Sn$_{5}$GeSi$_{3}$C (#8), -4.5% (001) biaxial strain | DFT (LDA) | cell volume per atom: 22 Å3/atom
PtGaO$_{4}$ (#109), T = 300 K | DFT-r2SCAN | lattice thermal conductivity (κ$_{l}$) along [100]: 21 W/mK | κ$_{L}$ along b: 21 W/mK | c-axis phonon thermal conductivity k$_{ph}$: 26 W/mK
ZnRuTaO$_{6}$ (#102) | DFT-r2SCAN | energy above the convex hull: 33 meV/atom | cohesive energy: 5.60 eV atom⁻¹ | D$_{calc}$: 7.38 g/cm^3 | formation energy with SOC: -1.960 eV atom⁻¹
RuSi$_{2}$ (#64), T = 300 K | DFT-r2SCAN | frequency at 50% cumulative lattice thermal conductivity for 100 nm grains: 125 cm-1 | frequency at 90% cumulative lattice thermal conductivity for 100 nm grains: 293 cm-1
AgAuSn(110) slab (#216), 6.8 Å thick layer | DFT-PBEsol | WF: 4.5 eV
Al$_{6}$C$_{3}$N$_{2}$ (#166) | HSE06 + spin-orbit coupling | intrinsic σ/τ along the a axis at room temperature: 0.0064 ×10¹⁸ per Ω m s | intrinsic σ/τ along the a axis at 600 K: 0.61 ×10¹⁸ per Ω m s | intrinsic σ/τ along the a axis at 900 K: 3.2 ×10¹⁸ per Ω m s | σ$_{c}$/τ (undoped, 300 K): 1.5e-05 ×10¹⁸ per Ω m s | σ$_{c}$/τ (undoped, 600 K): 0.0013 ×10¹⁸ per Ω m s | σ$_{c}$/τ (undoped, 900 K): 0.0064 ×10¹⁸ per Ω m s
CoSi$_{3}$P$_{3}$ (#4), mobile electrons | HSE06 + spin-orbit coupling | thermoelectric power (TEP) at room temperature with doping of 1e+18 per cubic centimetre: -594 uV/K | thermoelectric power (TEP) at room temperature with doping of 1e+19 per cubic centimetre: -397 uV/K | thermoelectric power (TEP) at room temperature with doping of 1e+20 per cubic centimetre: -213 uV/K | thermoelectric power (TEP) at room temperature with doping of 1e+21 per cubic centimetre: -73 uV/K
CoSb$_{2}$O$_{3}$Br$_{2}$ (#2) | r2SCAN+U+rVV10 | average electron effective mass: 1.30 m_e
CoCrO$_{3}$ (#148) | r2SCAN+U | effective mass of electrons in the (001) plane: 5.3 m_e | electron effective mass m$_{e}$* along the c direction: 3.4 m_e
cubic LuPd(111) covered by cubic SrPd$_{2}$(111) | r2SCAN+rVV10 | ideal work of separation: 2.45 J/m2 | shortest nearest-neighbour distance across the interface: 2.60 Å | contact potential difference Φ(film) − Φ(substrate): 0.115 eV
Mg2AgGa (P4/mmm) | DFT-r2SCAN | compression modulus: 62 GPa
La$_{2}$MgZn$_{6}$ (#164) | DFT-r2SCAN | compression modulus: 60 GPa
Ba$_{2}$InBiO (#11) | r2SCAN+rVV10 | Pugh's ductility index (B/G): 1.92 | longitudinal wave velocity: 3.05 km/s | transverse wave speed c$_{T}$: 1.69 km/s | mean acoustic wave velocity: 1.89 km/s | Debye temperature: 175 K | minimum lattice thermal conductivity: 0.35 W/mK
La$_{6}$InBi (#123) | DFT-r2SCAN | DOS at E$_{F}$: 1.21 per eV per atom
tungsten trioxide (#57), free holes | r2SCAN + spin-orbit coupling | thermoelectric power (TEP) at room temperature with doping of 1e+18 per cubic centimetre: 708 uV/K | thermoelectric power (TEP) at room temperature with doping of 1e+19 per cubic centimetre: 510 uV/K | thermoelectric power (TEP) at room temperature with doping of 1e+20 per cubic centimetre: 314 uV/K | thermoelectric power (TEP) at room temperature with doping of 1e+21 per cubic centimetre: 130 uV/K
NbAu$_{4}$ (#139) | DFT-r2SCAN | perceptual lightness L*: 80 | CIE 1976 a* coordinate: 5 | b* value: 9 | CIELAB chroma: 10